Formula  Space group  Method  E$_{f}$ [eV per atom]
La$_{4}$Sr$_{3}$O$_{9}$  Cc  HSE06  -3.18
InVNbC  P-3m1  PET-OMAD-S (machine-learned potential)  -0.46
Rh$_{6}$SrSiSb$_{3}$  P-6m2  r²SCAN  -0.69
LaOAt  P4/nmm  r2SCAN+D3(BJ)  -3.14
Ti$_{6}$NSe$_{2}$  C2/m  r²SCAN  -1.06
RuCoY  Imma  r²SCAN  -0.23
VTi$_{3}$C$_{3}$N  Amm2  PBEsol  -1.09
IrPdSn2  Pmc21  r²SCAN  -0.39